First-principles data

According to r2SCAN, cesium chlorochromate (Pnma, #62) (remark: without LO-TO splitting) has an ω_max(Γ) of 1032 1/cm.
According to r²SCAN+rVV10 with HSE06 band edges, Cr on Mg's site in Ba2MgBiSb (Cmc21) has an emission linewidth at room temperature for electron capture by the 0 charge state of 0.23 eV.
At the r2SCAN level, AlCu2BS4 (I-4, #82) (T/K = 600) shows a 100 × F_cubic/F_harmonic at classical thermal displacements of 24, a 100 × τ_4ph⁻¹/τ_total⁻¹ for heat-carrying modes of 18 and a percentage contribution of tunneling to thermal conductivity of 8.
At the r²SCAN+U level, MgNiTiO(PO4)2 (Pnma) shows a conduction-band effective mass along b of 5.2 mₑ.
According to r²SCAN+rVV10, GeSi7 (Pbam) has a mean atomic volume of 20.6 A^3/atom.
According to r2SCAN, Ag4Bi2O5 (Pnna) has a shear modulus μ of 18.3 GPa, a modulus of elasticity in tension of 47.8 GPa, a Poisson's coefficient ν of 0.31, a D_calc of 8.48 g/cm3, a K of 39.4 GPa and a universal elastic anisotropy (AU) of 0.77.
At the r²SCAN+rVV10 level, La2SrTe3 (P-3m1, #164) shows an unscreened free-carrier plasma energy ħω_p of 2.69 eV, a minimum unscreened plasma energy over polarizations of 1.30 eV, a first (lowest) plasmon energy of 1.51 eV, an energy width of the transparent range above the plasmon of 0.00 eV, a solar absorptance αs (opaque) of 63 % and a visible light transmittance of a 10 nm film of 73 %.
According to HSE06, interstitial Au diffusion in SiGe (ordered zinc-blende, q=+1) has a 3D migration barrier of 0.31 eV.
According to r²SCAN+rVV10 with HSE06 band edges, Sn_As in orpiment (arsenic(III) sulfide) (4e (0.38, 0.18, 0.01)) has a zero-phonon line (ZPL) for electron capture at q = 0 of 1.68 eV, a structural relaxation energy after a defect of charge 0 captures an electron of 0.43 eV, a ⟨ħω⟩ (e⁻ capture, initial q = 0) of 28 meV, a HR factor S, lower limit (e⁻ capture, charge state 0) of 15.6, a configuration-coordinate crossing-point barrier for electron capture by the 0 charge state of 0.91 eV and an Eem (radiative e⁻ capture, initial charge 0) of 1.25 eV.
According to r2SCAN, Pt4PdLa (P-6m2, #187) has an interband imaginary permittivity ε″ at 0.5 eV of 64, an interband imaginary permittivity ε″ at 0.75 eV of 32, an interband imaginary permittivity ε″ at 1 eV of 39, an interband imaginary permittivity ε″ at 1.25 eV of 39, an interband imaginary permittivity ε″ at 1.5 eV of 34 and an interband imaginary permittivity ε″ at 2 eV of 25.
At the PBEsol level, ZrScS3 (P-6c2, #188) shows an elastic modulus C33 of 163.7 GPa, an elastic modulus C44 of 47.70 GPa, an ω_max(Γ) of the simulation cell of 358.5 1/cm, a ν_VRH of 0.174, a longitudinal acoustic velocity (polycrystalline average) of 5.146 km s⁻¹ and a transverse acoustic velocity vT in polycrystalline form of 3.234 km s⁻¹.
According to HSE06, FrK5Br6 (C2/m) has a calculated smallest valence-to-conduction band separation at the same k-point of 5.43 eV, a calculated Eg (with SOC) of 5.25 eV and a calculated minimum direct band gap with spin-orbit coupling of 5.25 eV.
According to r²SCAN+U, Mo5GdO8 (P2_1/c, #14) has a mean atomic volume of 12.7 A^3/atom.
According to r2SCAN, perovskite SrIrO3 (Pnma) has a maximum on-site magnetic moment of 0.46 μB, a saturation magnetisation μ_0M_s of 0.19 T, a magnitude of the spin polarisation P at the Fermi energy of 87 % and a min(E_non-FM) − EFM of 18 meV per magnetic atom.
According to PBEsol, Ga3In2P4Sb (Cm, #8) (uniaxial strain ∥ [010]: +2.4%) has a mean atomic volume of 23.9 A^3/atom.
According to r2SCAN, Be2GeSiAs4 (I-4, #82) (T/K = 600) has a lattice component of thermal conductivity (κl) of 26 W m-1 K-1, an isotopically pure κph of 26 W m-1 K-1, a polycrystalline lattice thermal conductivity (100 nm grain size) of 10 W m-1 K-1, a phonon thermal diffusivity of 13 mm²/s, a volumetric heat capacity at constant volume of 2.04 MJ/(m³ K) and a mode-heat-capacity-weighted average anharmonic linewidth as a percentage of frequency of 0.83.